Simulation summary

| formula | symmetry | method | static dielectric constant κ |
|---|---|---|---|
| CaAu2O4 | I41/a | r²SCAN | 10.3 |